DFT results

Task: estimate the r²SCAN result for tetragonal NiSbO₄ [No. 109].
Answer: conventional cell volume (24 atoms) 252.0 Å³

Q: What does r2SCAN+rVV10 give for monoclinic BiAsN [No. 8]?
A: The cell volume is 349.0 Å³, the number of atoms in the cell is 12 and the volume per atom is 29.08 Å³.

Q: What does r²SCAN give for hexagonal RuPd₇ [No. 194]?
A: The unit cell volume (Z = 2) is 240.2 Å³.

Task: estimate the HSE result for monoclinic Pb₂CdSn₃S₆ [No. 12].
Answer: cell volume 610.4 Å³ and number of formula units Z 2

Q: What does DFT-LDA give for cubic B₄P₃N [No. 215]?
A: The volume of the conventional unit cell is 78.61 Å³, the number of formula units Z is 1 and the volume per atom is 9.826 Å³.

Task: estimate the GGA-PBE result for orthorhombic Li₃La₃Si₄ [No. 38].
Answer: unit cell volume 467.8 Å³ and number of formula units Z 2

Q: What does optB88-vdW give for trigonal Ag₂GaAl₂ [No. 164]?
A: The unit cell volume (5 atoms) is 97.10 Å³.

Task: estimate the r²SCAN result for Yb6Cu22Al [Fm-3m].
Answer: unit cell volume 1746 Å³, number of atoms in the cell 116 and volume per atom 15.05 Å³

Task: estimate the r2SCAN+rVV10 result for CaAg2(CO3)2 [P-3].
Answer: cell volume V (Z = 1) 142.3 Å³

Q: What does HSE give for ZnGaPS [Pmn21]?
A: The cell volume (Z = 2) is 161.9 Å³ and the volume per atom is 20.24 Å³.

Q: What does r2SCAN+rVV10 give for orthorhombic LuNi [No. 62]?
A: The unit-cell volume (Z = 4) is 145.2 Å³.

Q: What does GGA-PBEsol give for trigonal Zn₂SSe [No. 156]?
A: The unit cell volume is 166.5 Å³, the number of formula units Z is 2 and the volume per atom is 20.81 Å³.